[GGA-PBEsol] IrCu2Al3 [Cmmm, No. 65]: volume of the unit cell (12 atoms) = 156.8 Å³, volume per atom = 13.07 Å³
[r²SCAN] V2AlC [R3m, No. 160]: cell volume (hexagonal axes, 12 atoms) = 142.0 Å³, volume per atom = 11.83 Å³
[r²SCAN] antiperovskite Nd3TlC: unit cell volume = 134.7 Å³, number of formula units Z = 1, volume per atom = 26.93 Å³
[HSE] AgMg2F5 [Cmcm]: unit-cell volume (Z = 4) = 406.1 Å³, volume per atom = 12.69 Å³
[r²SCAN] LaMgSn [Pnma, No. 62]: conventional cell volume = 340.9 Å³, number of atoms in the cell = 12
[vdW-DF3-opt2] HfZrGe2O8 [I-4m2, No. 119]: unit cell volume = 283.2 Å³, number of formula units Z = 2, volume per atom = 11.80 Å³
[PBE+U] Eu3Ni6Au2 [Im-3m, No. 229]: unit cell volume (Z = 4) = 781.4 Å³, volume per atom = 17.76 Å³
[r2SCAN+rVV10] Na2CdCl4 [P-4, No. 81]: unit cell volume (7 atoms) = 179.0 Å³
[vdW-DF2] RuO2 [P4_2/mnm, No. 136]: unit-cell volume = 68.46 Å³, number of formula units Z = 2, volume per atom = 11.41 Å³
[r²SCAN] MgHg2ZnS4 [R3m, No. 160]: unit cell volume (hexagonal axes) = 563.5 Å³, number of formula units Z = 3
[r²SCAN] MoIr3 [P63/mmc]: volume of the unit cell = 115.0 Å³, number of formula units Z = 2, volume per atom = 14.38 Å³
[r²SCAN] Au2ScRuO6 [Pc, No. 7]: unit cell volume (Z = 8) = 1053 Å³
[PBE+D3(BJ)] InAlSb2 [P3m1, No. 156]: unit cell volume = 128.7 Å³, number of formula units Z = 1
[rev-vdW-DF2] Cu3Ga7Al4(NH3)4Se18 [C2, No. 5]: unit-cell volume (96 atoms) = 1753 Å³, volume per atom = 18.26 Å³
[r²SCAN] B1 BaO: conventional cell volume (8 atoms) = 170.3 Å³
[r²SCAN] NaBaHg6 [P-6m2]: cell volume = 224.9 Å³, number of atoms in the cell = 8
[GGA-PBEsol] NaBiNb2O6 [Fm-3m]: cell volume V (40 atoms) = 508.8 Å³
[SevenNet-0+D3(BJ) (machine-learned potential)] GaAl2Sb3 [Imm2, No. 44]: unit cell volume (12 atoms) = 349.1 Å³
[r2SCAN+rVV10] CuCdSi3As5 [C2]: volume of the unit cell (40 atoms) = 868.0 Å³, volume per atom = 21.70 Å³
[CHGNet 0.3.0 (machine-learned potential)] TaWSi4 [C2/m, No. 12]: unit cell volume = 170.2 Å³, number of formula units Z = 2, volume per atom = 14.19 Å³
[GGA-PBE] ThB4 [P4/mbm, No. 127]: cell volume = 216.6 Å³, number of formula units Z = 4, volume per atom = 10.83 Å³
[r²SCAN] V2CP MAX phase [P63/mmc]: unit cell volume = 88.16 Å³, number of atoms in the cell = 8, volume per atom = 11.02 Å³
[r²SCAN] MgCu2PbTe4 [I-42m, No. 121]: unit cell volume (16 atoms) = 493.7 Å³
[r2SCAN+D3(BJ)-ATM] La4Se3O4 [Amm2, No. 38]: volume of the unit cell = 460.9 Å³, number of formula units Z = 2